Computed values

PBEsol+DMFT predicts that tetragonal Ni₈CuAg (space group P4/m, no. 83) has an electronic specific heat coefficient of 220.0 mJ/(mol K²).
PBEsol+DMFT predicts that RhCu2Ga (space group P4/mmm) (+2% uniaxial strain along [110]) has an electronic specific heat coefficient of 2.264 mJ/(mol K²).
PBEsol+DMFT gives orthorhombic VIr an electronic specific heat coefficient of 4.736 mJ/(mol K²).
PBEsol+DMFT gives B2 ruthenium monosilicide (RuSi) (uniaxial strain ε = -2.4% along [111]) an electronic specific heat coefficient of 0.524 mJ/(mol K²).
PBEsol+DMFT predicts that CrIr3 (space group Pm-3m) (+2% uniaxial strain along [111]) has an electronic specific heat coefficient of 18.900 mJ/(mol K²).
PBEsol+DMFT gives tetragonal TiTaMg₂ (space group P4/mmm, no. 123) (cell parameters taken from TiTaIn₂) an electronic specific heat coefficient of 21.760 mJ/(mol K²).
PBEsol+DMFT gives tetragonal Rh₄NiAu (space group P4/mmm, no. 123) an electronic specific heat coefficient of 30.078 mJ/(mol K²).
PBEsol+DMFT predicts that hexagonal ZrNbSiC (space group P6̄m2, no. 187) has an electronic specific heat coefficient of 5.000 mJ/(mol K²).